YAuIn2(112) in No. 63 was studied in r²SCAN, where its work function equals 4.06 eV.
Within GGA-PBEsol, Ti4RhCu in No. 123 is found to have a volume of 14.9 Å³/atom.
Rb3TeF in Pm-3m was studied in LDA, where its lowest optical phonon at the zone centre (negative if imaginary) equals 51.33 cm⁻¹.
K8Pd6Se13 in No. 166 was studied in r²SCAN, where its computed band gap equals 0.83 eV.
Within r2SCAN+rVV10, HgTe2(201) in No. 205 (remark: perhaps lowered by a distortion) is found to have a surface energy of 0.26 J/m2.
Within PBEsol+D3(BJ), Bi2O2BrI in No. 99 (remark: doubtful: it relaxed to a cell whose proportions differ from the given one's by over 8%; without LO-TO splitting) is found to have a top optical phonon of 441 cm-1.
Ti3Fe2Co in No. 164 was studied in r2SCAN with spin–orbit coupling, where its magnetic anisotropy constant equals 0.0051 MJ/m³, its magnetic anisotropy energy equals 0.0008 meV per magnetic atom and its spin magnetisation equals 0.16 T.
Th(C2O4)2·4H2O in No. 15 was studied in HSE, where its computed least direct gap equals 5.03 eV, its computed band gap with spin-orbit coupling equals 5.02 eV and its computed least direct gap with spin-orbit coupling equals 5.02 eV.
Within r²SCAN, TmNi3Ga2 in No. 191 is found to have a reflectance (450 nm) of 44 %, a reflectance (550 nm) of 61 %, a reflectance (633 nm) of 64 % and a reflectance (650 nm) of 62 %.
Co2In2O7 in I41/amd was studied in r2SCAN+U, where its mean Bader charge (Co) equals 1.71 e, its mean Bader charge (In) equals 2.01 e and its mean Bader charge (O) equals -1.06 e.
Within r²SCAN, a Zn substitutional on Li (Zn_Li) in lithium indium double tungstate in No. 15 (1 in 4) is found to have a substitution energy of 2.62 eV.
barium orthothiosilicate in No. 62 (at 300 K) was studied in r2SCAN+rVV10, where its cubic forces at classical thermal displacements percent of harmonic equals 18, its four phonon percent of heat carrying phonons scattering equals 19 and its tunnelling percent of conductivity equals 38.